N-type carriers in tetragonal ordered Sr<sub>0.75</sub>Ca<sub>0.25</sub>Se in P4/mmm, tetragonal was studied in r2SCAN + spin-orbit coupling, where its 300 K Seebeck coefficient when doped to 1e+18 carriers per cubic centimeter equals -493 μV/K, its 300 K Seebeck coefficient when doped to 1e+19 carriers per cubic centimeter equals -297 μV/K, its 300 K Seebeck coefficient when doped to 1e+20 carriers per cubic centimeter equals -122 μV/K and its 300 K Seebeck coefficient when doped to 1e+21 carriers per cubic centimeter equals -29 μV/K.